DFT results

Task: estimate the r2SCAN result for La₅In₃O [I4/mcm, tetragonal].
Answer: volume 30.9 Å³/atom

Q: What does r2SCAN give for Sr2AuSi [Amm2]?
A: The field gradient Vzz (Si) is 2.30 ×10²¹ V/m² and the field gradient's asymmetry (Si) is 0.99.

Q: What does r2SCAN give for Zr₄CuC₂N [R-3m, rhombohedral] (remark: metallic, and in good metals electrons carry most of the heat)?
A: The bulk over shear modulus is 1.63, the longitudinal sound speed is 6.97 km/s, the transverse sound speed is 4.05 km/s, the mean sound speed is 4.50 km/s, the Debye temperature is 553 K and the minimum lattice thermal conductivity is 1.4 W/(m K).

Task: estimate the PBEsol result for H substituting for O (site 2 of 5) in coesite (SiO2) [C2/c] (1 in 16).
Answer: net spin moment of the cell 1 μB and largest spin moment on one atom 0.201 μB

Task: estimate the r²SCAN+U result for ScTi₂O₅ [Cc, monoclinic] (remark: not an altermagnet).
Answer: spin polarisation of a current along its best direction 0.00 %, largest altermagnetic splitting 0.00 eV and mean altermagnetic splitting 0.000 eV

Task: estimate the HSE06+SOC result for holes in SrGaNbO₅ [C2/c, monoclinic].
Answer: Seebeck coefficient at 600 K (doping 1e+18 per cm³) 772 μV/K, Seebeck coefficient at 600 K (doping 1e+19 per cm³) 574 μV/K, Seebeck coefficient at 600 K (doping 1e+20 per cm³) 376 μV/K and Seebeck coefficient at 600 K (doping 1e+21 per cm³) 182 μV/K

Task: estimate the r²SCAN+rVV10 result for Fm-3m SrCl₂(110) grown on P2₁/c Ba₃As₁₄(010).
Answer: work of separation 0.38 J/m², shortest distance across 3.03 Å and interface dipole -1.22 eV

Task: estimate the r²SCAN+U result for TbCrO3 [Pnma] (at 600 K).
Answer: lattice thermal conductivity 4.6 W/(m K), isotopically pure lattice thermal conductivity 4.6 W/(m K), lattice thermal conductivity in 100 nm grains 3.2 W/(m K), lattice thermal diffusivity 1.3 mm²/s, isochoric heat capacity 3.49 MJ/(m³ K) and heat capacity weighted anharmonic linewidth percent of frequency 3.1

Task: estimate the r²SCAN+rVV10+SOC result for W₂Mo₂Se₅Te₃ [P3m1, trigonal].
Answer: hole mass (harmonic mean over directions) 1.132 m_e

Q: What does r2SCAN give for Pr2Fe3CoGe4 [P-4m2]?
A: The lowest plasma frequency of any direction is 1.84 eV, the highest plasma frequency of any direction is 2.16 eV, the plasma frequency along a is 1.84 eV, the plasma frequency along b is 1.84 eV, the plasma frequency along c is 2.16 eV and the root-mean-square Fermi velocity is 2.52 10⁵ m/s.

Q: What does r2SCAN give for LiDyZrS₄ [Imma, orthorhombic]?
A: The nearest neighbours (Li–S) is 2.44 Å, the nearest neighbours (Zr–S) is 2.56 Å and the nearest neighbours (Dy–S) is 2.71 Å.

Task: estimate the r2SCAN result for CaYMg₂Au₄ [R-3m, rhombohedral].
Answer: resistivity times mean free path along worst axis 11.3 ×10⁻¹⁶ Ω m²